Computed values

| Compound | Symmetry | Functional | Remark | Result |
|---|---|---|---|---|
| C$_{10}$H$_{8}$CoN$_{6}$O$_{4}$S$_{2}$ | No. 2 | HSE06 | - | high-frequency relative permittivity 3.42; index of refraction (n) 1.85; optical anisotropy Δn 0.357; electronic zero-frequency reflectivity R(0) 0.089; high-frequency polarizability α$_{∞}$ 35.9 Å³ per formula unit |
| Ca$_{4}$As$_{2}$Te | No. 227 | HSE06 | - | high-frequency relative permittivity 5.07; index of refraction (n) 2.25; optical anisotropy Δn 0.000; electronic zero-frequency reflectivity R(0) 0.148; high-frequency polarizability α$_{∞}$ 33.4 Å³ per formula unit |
| BaAlH$_{5}$ | No. 33 | r²SCAN | - | high-frequency relative permittivity 4.33; ionic permittivity 11.0; index of refraction (n) 2.08; optical anisotropy Δn 0.025; electronic zero-frequency reflectivity R(0) 0.123; high-frequency polarizability α$_{∞}$ 10.3 Å³ per formula unit |
| AuInS | No. 14 | r²SCAN | - | high-frequency relative permittivity 12.4; ionic permittivity 6.15; index of refraction (n) 3.52; optical anisotropy Δn 1.186; electronic zero-frequency reflectivity R(0) 0.311; high-frequency polarizability α$_{∞}$ 13.1 Å³ per formula unit |
| MnN$_{2}$S$_{2}$ | No. 2 | HSE06 | - | high-frequency relative permittivity 7.95; index of refraction (n) 2.82; optical anisotropy Δn 1.535; electronic zero-frequency reflectivity R(0) 0.227; high-frequency polarizability α$_{∞}$ 15.5 Å³ per formula unit |
| BaZnZr$_{2}$N$_{4}$ | No. 63 | r²SCAN | has imaginary modes | high-frequency relative permittivity 8.56; index of refraction (n) 2.93; optical anisotropy Δn 0.205; electronic zero-frequency reflectivity R(0) 0.241; high-frequency polarizability α$_{∞}$ 19.0 Å³ per formula unit; highest polar LO phonon frequency 752 cm-1 |
| Sr$_{4}$Zr$_{4}$O$_{11}$ | No. 1 | r²SCAN | - | high-frequency relative permittivity 5.75; ionic permittivity 41.5; index of refraction (n) 2.40; optical anisotropy Δn 0.172; electronic zero-frequency reflectivity R(0) 0.169; high-frequency polarizability α$_{∞}$ 40.7 Å³ per formula unit |
| Cs$_{2}$PtH$_{4}$ | No. 136 | HSE06 | - | high-frequency relative permittivity 2.75; index of refraction (n) 1.66; optical anisotropy Δn 0.015; electronic zero-frequency reflectivity R(0) 0.061; high-frequency polarizability α$_{∞}$ 14.8 Å³ per formula unit |
| RbCu$_{2}$Br$_{3}$ | No. 63 | r2SCAN and r2SCAN+rVV10 | - | high-frequency relative permittivity 3.59; index of refraction (n) 1.89; optical anisotropy Δn 0.065; electronic zero-frequency reflectivity R(0) 0.096; high-frequency polarizability α$_{∞}$ 18.0 Å³ per formula unit; highest polar LO phonon frequency 222 cm-1 |
| FeVF6 | R-3 | r2SCAN+U and HSE06 | - | high-frequency relative permittivity 2.68; ionic permittivity 4.82; index of refraction (n) 1.64; optical anisotropy Δn 0.024; electronic zero-frequency reflectivity R(0) 0.058; high-frequency polarizability α$_{∞}$ 8.57 Å³ per formula unit |
| La$_{4}$As$_{2}$O$_{3}$S$_{6}$ | No. 45 | HSE06 | - | high-frequency relative permittivity 5.05; index of refraction (n) 2.25; optical anisotropy Δn 0.100; electronic zero-frequency reflectivity R(0) 0.147; high-frequency polarizability α$_{∞}$ 47.0 Å³ per formula unit |
| Ca5Ga2As6 | Pbam | r²SCAN | - | high-frequency relative permittivity 10.5; ionic permittivity 7.48; index of refraction (n) 3.23; optical anisotropy Δn 0.230; electronic zero-frequency reflectivity R(0) 0.278; high-frequency polarizability α$_{∞}$ 56.3 Å³ per formula unit |
| Ba$_{4}$Mg(CN$_{2}$)$_{4}$F$_{2}$ | No. 14 | r²SCAN | - | high-frequency relative permittivity 3.41; ionic permittivity 7.86; index of refraction (n) 1.85; optical anisotropy Δn 0.074; electronic zero-frequency reflectivity R(0) 0.088; high-frequency polarizability α$_{∞}$ 30.5 Å³ per formula unit |
| Zn$_{2}$MoO$_{4}$(SeO$_{3}$) | No. 4 | r²SCAN | - | high-frequency relative permittivity 3.57; ionic permittivity 5.11; index of refraction (n) 1.89; optical anisotropy Δn 0.033; electronic zero-frequency reflectivity R(0) 0.095; high-frequency polarizability α$_{∞}$ 16.8 Å³ per formula unit |
| lanthanum dicyanamide (LaC$_{6}$N$_{9}$) | No. 63 | r²SCAN | - | high-frequency relative permittivity 2.98; ionic permittivity 2.58; index of refraction (n) 1.73; optical anisotropy Δn 0.506; electronic zero-frequency reflectivity R(0) 0.071; high-frequency polarizability α$_{∞}$ 22.9 Å³ per formula unit |
| SnNbF7 | P21/m | r2SCAN and r2SCAN+rVV10 | has imaginary modes | high-frequency relative permittivity 3.17; index of refraction (n) 1.78; optical anisotropy Δn 0.037; electronic zero-frequency reflectivity R(0) 0.079; high-frequency polarizability α$_{∞}$ 11.9 Å³ per formula unit; highest polar LO phonon frequency 712 cm-1 |
| Bi2Sb2Te3Se3 | R3m | r2SCAN and r2SCAN+rVV10 | - | high-frequency relative permittivity 22.7; ionic permittivity 57.4; index of refraction (n) 4.76; optical anisotropy Δn 1.151; electronic zero-frequency reflectivity R(0) 0.426; high-frequency polarizability α$_{∞}$ 65.0 Å³ per formula unit |
| InSeS | No. 14 | HSE06 | - | high-frequency relative permittivity 6.88; index of refraction (n) 2.62; optical anisotropy Δn 0.123; electronic zero-frequency reflectivity R(0) 0.201; high-frequency polarizability α$_{∞}$ 12.2 Å³ per formula unit |
| Ni$_{2}$MnF$_{6}$ | No. 162 | HSE06 | - | high-frequency relative permittivity 2.42; index of refraction (n) 1.56; optical anisotropy Δn 0.034; electronic zero-frequency reflectivity R(0) 0.047; high-frequency polarizability α$_{∞}$ 8.06 Å³ per formula unit |
| Ag$_{2}$BiScS$_{4}$ | No. 10 | HSE06 | - | high-frequency relative permittivity 9.89; index of refraction (n) 3.15; optical anisotropy Δn 0.391; electronic zero-frequency reflectivity R(0) 0.268; high-frequency polarizability α$_{∞}$ 29.9 Å³ per formula unit |
| calcium hafnate (CaHfO$_{3}$) | No. 74 | HSE06 | - | high-frequency relative permittivity 3.84; index of refraction (n) 1.96; optical anisotropy Δn 0.011; electronic zero-frequency reflectivity R(0) 0.105; high-frequency polarizability α$_{∞}$ 7.47 Å³ per formula unit |
| LaMnSbO | No. 129 | r2SCAN and HSE06 | - | high-frequency relative permittivity 8.58; ionic permittivity 11.7; index of refraction (n) 2.93; optical anisotropy Δn 0.347; electronic zero-frequency reflectivity R(0) 0.241; high-frequency polarizability α$_{∞}$ 14.8 Å³ per formula unit |
| WSiO$_{5}$ | No. 15 | HSE06 | - | high-frequency relative permittivity 4.09; index of refraction (n) 2.02; optical anisotropy Δn 0.343; electronic zero-frequency reflectivity R(0) 0.114; high-frequency polarizability α$_{∞}$ 10.7 Å³ per formula unit |
| molybdenum tribromide (MoBr$_{3}$) | No. 193 | r2SCAN+U+rVV10 and HSE06 | - | high-frequency relative permittivity 4.26; ionic permittivity 0.90; index of refraction (n) 2.06; optical anisotropy Δn 0.474; electronic zero-frequency reflectivity R(0) 0.121; high-frequency polarizability α$_{∞}$ 14.9 Å³ per formula unit |